Computed values

compound  symmetry  system  functional  result
Bi₂Te₂Se₀.₇₃₃S₀.₂₆₇  R3̄m  random-alloy phase  r2SCAN+rVV10  average Bi–Se bond length 3.09 Å; average Bi–S bond length 3.03 Å
Sr₂V₀.₅Mn₀.₅O₄  I4/mmm  random-alloy phase  r2SCAN+U  average V–O bond length 1.92 Å; average Mn–O bond length 1.94 Å
CdSTe (Te fraction 0.25)  P6₃mc  random-alloy phase  r2SCAN+rVV10  average Cd–S bond length 2.55 Å; average Cd–Te bond length 2.78 Å